DFT results

DFT-r2SCAN run on rhombohedral Ba₃In₂(HPO₃)₆ [No. 148] finished: nearest neighbours (H–P) = 1.40 Å, nearest neighbours (P–O) = 1.51 Å, nearest neighbours (In–O) = 2.09 Å, nearest neighbours (Ba–O) = 2.75 Å
r2SCAN + spin-orbit coupling run on triclinic Sr₅Mo₂N₇ [No. 2], free holes (remark: The undoped crystal's own electrons and holes change the coefficient by 10 μV/K or more up to 10¹⁸ per cm³ at 900 K, and the second set's often at heavier doping and lower temperature too. Those values hang on the gap, and on giving electrons and holes the same relaxation time. r2SCAN usually makes a gap too narrow. HSE06 gives these bands a gap of 2.09 eV; The holes are so heavy that they may hop rather than move in bands, which the calculation assumes) finished: Seebeck coefficient at 300 K (doping 1e+18 per cm³) = 669 μV/K, Seebeck coefficient at 300 K (doping 1e+19 per cm³) = 470 μV/K, Seebeck coefficient at 300 K (doping 1e+20 per cm³) = 272 μV/K, Seebeck coefficient at 300 K (doping 1e+21 per cm³) = 65 μV/K
DFT-PBEsol run on Cs3Au2Br [Immm] (remark: without LO-TO splitting) finished: highest zone-center phonon = 78 cm⁻¹
DFT-r2SCAN run on tetragonal Ca₃SnS₄ [No. 123], (110) slab, top layer Ca₃SnS₄, then Ca₃SnS₄ finished: surface energy = 0.39 J/m²
DFT-r2SCAN run on CuTaS3 [Pnma], at 300 K finished: cubic forces at classical thermal displacements percent of harmonic = 18, four phonon percent of heat carrying phonons scattering = 6, tunnelling percent of conductivity = 1
DFT-r2SCAN run on orthorhombic Mg₂AgN [No. 63] finished: calculated band gap = 0.00 eV
DFT-r2SCAN run on RbCa2Cl5 [Immm] finished: electron effective mass = 0.94 electron masses
r2SCAN + spin-orbit coupling run on B1 BaO finished: valence split off energy = 0.25 eV, valence spin splitting = 0.00 meV, valence spin splitting coefficient α = 0.00 eV Å, conduction spin splitting = 0.00 meV, conduction spin splitting coefficient α = 0.00 eV Å
G₀W₀@r2SCAN (with r2SCAN's spin-orbit coupling added) run on ilmenite-type ZnTiO3 [R-3] finished: calculated least direct gap by G0W0 with spin-orbit coupling = 5.18 eV, calculated excess of the least direct gap over the band gap by G0W0 with spin-orbit coupling = 0.02 eV
DFT-r2SCAN run on monoclinic LiSmO₂ [No. 14] finished: volume = 11.8 Å³ per atom
DFT-r2SCAN run on NiPd5P [P4/mmm] finished: volume = 14.6 Å³ per atom
r2SCAN+rVV10 run on rhombohedral Li₂TlInCl₆ [No. 148] finished: electron effective mass = 0.75 electron masses
DFT-r2SCAN run on Ca2Sc2Sb2O [I4/mmm] finished: log moment slope with log volume = 1.45, hydrostatic bulk modulus = 65.9 GPa
DFT-r2SCAN run on tetragonal Y₃In [No. 139] finished: resistivity times mean free path along worst axis = 66.5 ×10⁻¹⁶ Ω m²
DFT-r2SCAN run on MgCd2SSe2 [P3m1] (remark: without LO-TO splitting) finished: highest zone-center phonon = 280 cm⁻¹
rSCAN run on tetragonal Sr₃CaS₃O [No. 123] finished: hole mass (harmonic mean over directions) = 1.078 m_e
DFT-r2SCAN run on Na3AsS3 [P213] finished: bulk modulus = 25 GPa
PET-MAD-S 1.6 (machine-learned potential) run on Ti2ZnPb [P4/mmm] finished: volume = 17.9 Å³ per atom
DFT-r2SCAN run on tetragonal Ca₅Zn₄Sn [No. 123] finished: states at Fermi level with spin-orbit coupling = 0.57 per eV per atom
DFT-r2SCAN run on monoclinic Sc₈Fe₂Pd [No. 12] finished: nearest neighbours (Sc–Pd) = 2.63 Å, nearest neighbours (Sc–Fe) = 2.64 Å
DFT-HSE06 run on monoclinic CaCo₂(PO₄)₂ [No. 15] finished: calculated least direct gap = 4.55 eV
DFT-r2SCAN run on trigonal Ca₃Pd₉GeB₂ [No. 164] finished: permittivity at 633 nm (ε1) = -0.50, permittivity at 633 nm (ε2) = 18
DFT-r2SCAN run on orthorhombic RbCuO₂ [No. 63], at T = 300 K finished: lattice thermal conductivity = 5.3 W/(m K), isotopically pure lattice thermal conductivity = 5.4 W/(m K), lattice thermal conductivity in 100 nm grains = 4.6 W/(m K), lattice thermal diffusivity = 3.1 mm²/s, isochoric heat capacity = 1.71 MJ/(m³ K), heat capacity weighted anharmonic linewidth percent of frequency = 3.2
DFT-r2SCAN run on cubic Ni₆Ga₂B [No. 225] finished: states at the Fermi level = 0.53 per eV per atom
rVV10 run on tetragonal MnNiSe₂ [No. 115] finished: density of states within about 0.2 eV of the Fermi level = 0.666 states/eV per atom, mean Fermi velocity = 2.450 10⁵ m/s, spin polarisation near the Fermi level = 46.28 %, shear modulus (Hill average) = 23.64 GPa, Young's modulus (Hill average) = 61.19 GPa, elastic constant C11 = 114.4 GPa
r2SCAN+rVV10 run on ZrS₂(0001) (P3̄m1)/AlF₃(0001) (R3̄c) interface finished: work of separation = 0.15 J/m², shortest distance across = 2.93 Å, interface dipole = -0.05 eV
r2SCAN+rVV10 run on monoclinic FeTa₂S₆ [No. 8] finished: elastic constant (C46) = 2.4 GPa
DFT-r2SCAN run on trigonal Ba₃CdTa₂O₉ [No. 164], (0001) slab, top layer a half-occupied layer of Cd, then Ba, from the bulk band edges finished: surface ionization energy = 4.16 eV
DFT-r2SCAN run on tetragonal Ca₃LaZn₄ [No. 123] finished: elastic constant (C11) = 81.6 GPa, elastic constant (C12) = 12.7 GPa, elastic constant (C13) = 25.6 GPa, elastic constant (C33) = 68.3 GPa, elastic constant (C44) = 30.7 GPa, elastic constant (C66) = 18.2 GPa
r2SCAN+U run on hexagonal YMnO₃ [No. 185], at T = 600 K finished: frequency below which heat is carried (50%) = 66 cm-1, frequency below which heat is carried (90%) = 178 cm-1
r2SCAN+D3(BJ) run on monoclinic Hf₂GeS₄Se₂ [No. 8] (remark: doubtful: two programs disagree under rVV10) finished: longest distance from S to its first shell of neighbours = 2.556 Å
DFT-r2SCAN run on orthorhombic CaCu₂In [No. 51] finished: volume = 19.1 Å³ per atom